DFT results

SnAlGa₂ (R3̄m, #166) was studied in r2SCAN, where its shear elastic modulus equals 23.5 GPa, its Young's modulus E equals 62.1 GPa, its Poisson coefficient equals 0.32, its mass density equals 5.89 g cm⁻³, its bulk modulus −V(∂P/∂V) equals 56.7 GPa and its universal anisotropy factor AU equals 0.86. Within r2SCAN, ZnCu₃Ti₈ (P4/mmm, #123) is found to have a shear elastic modulus of 61.1 GPa, a Young's modulus E of 159 GPa, a Poisson coefficient of 0.30, a mass density of 5.73 g cm⁻³, a bulk modulus −V(∂P/∂V) of 131 GPa and a universal anisotropy factor AU of 1.6. Within r2SCAN+U, Ti₉O₁₇ (P1̄, #2) is found to have a shear elastic modulus of 98.2 GPa, a Young's modulus E of 254 GPa, a Poisson coefficient of 0.29, a mass density of 4.23 g cm⁻³, a bulk modulus −V(∂P/∂V) of 203 GPa and a universal anisotropy factor AU of 0.50. KNiAu₃C₆N₆ (P312, #149) was studied in r2SCAN, where its shear elastic modulus equals 12.9 GPa, its Young's modulus E equals 34.7 GPa, its Poisson coefficient equals 0.34, its mass density equals 4.55 g cm⁻³, its bulk modulus −V(∂P/∂V) equals 18.2 GPa and its universal anisotropy factor AU equals 14. Within r2SCAN, Sc6Sb5Te (C2/m) is found to have a shear elastic modulus of 43 GPa and a Young's modulus E of 107 GPa. Within r2SCAN+U, PtNiBi₂O₆ (R3, #146) is found to have a shear elastic modulus of 50.3 GPa, a Young's modulus E of 133 GPa, a Poisson coefficient of 0.32, a mass density of 10.2 g cm⁻³, a bulk modulus −V(∂P/∂V) of 118 GPa and a universal anisotropy factor AU of 0.52. ZnCo₄Ti₃ (R3̄m, #166) was studied in r2SCAN, where its shear elastic modulus equals 92.7 GPa, its Young's modulus E equals 235 GPa, its Poisson coefficient equals 0.27, its mass density equals 7.28 g cm⁻³, its bulk modulus −V(∂P/∂V) equals 167 GPa and its universal anisotropy factor AU equals 0.12. Within r2SCAN, Pt₂LaGe (Cmcm, #63) is found to have a shear elastic modulus of 15.6 GPa, a Young's modulus E of 44.9 GPa, a Poisson coefficient of 0.44, a mass density of 12.1 g cm⁻³, a bulk modulus −V(∂P/∂V) of 123 GPa and a universal anisotropy factor AU of 11. Within r2SCAN, Zr₂N (P3̄m1, #164) is found to have a shear elastic modulus of 72.5 GPa, a Young's modulus E of 189 GPa, a Poisson coefficient of 0.30, a mass density of 6.65 g cm⁻³, a bulk modulus −V(∂P/∂V) of 159 GPa and a universal anisotropy factor AU of 3.3. Ir₂NiSc₃ (Cmmm, #65) was studied in r2SCAN, where its shear elastic modulus equals 52.4 GPa, its Young's modulus E equals 141 GPa, its Poisson coefficient equals 0.35, its mass density equals 9.80 g cm⁻³, its bulk modulus −V(∂P/∂V) equals 155 GPa and its universal anisotropy factor AU equals 2.3. Within r2SCAN, Y₃CP (Cmcm, #63) is found to have a shear elastic modulus of 58.0 GPa, a Young's modulus E of 143 GPa, a Poisson coefficient of 0.24, a mass density of 4.87 g cm⁻³, a bulk modulus −V(∂P/∂V) of 89.8 GPa and a universal anisotropy factor AU of 0.33. Within r2SCAN, MnH₆C₂P₂O₆ (P1̄, #2) is found to have a shear elastic modulus of 24 GPa and a Young's modulus E of 62 GPa.